Calculations on HfNb3 (P4/mmm) with PET-OMat-S (machine-learned potential) yield a conventional cell volume (4 atoms) of 77.21 Å³.
Calculations on Ta2HfC3 (I4/mmm) with PET-OMat-S (machine-learned potential) yield a conventional cell volume (12 atoms) of 139.3 Å³ and a volume per atom of 11.61 Å³.
With HISS, we obtain for Al2Co (P4/mmm) a conventional cell volume (3 atoms) of 42.57 Å³.
Calculations on kyanite-type Al2GeO5 (P-1) with r2SCAN yield a conventional cell volume (32 atoms) of 309.8 Å³ and a volume per atom of 9.680 Å³.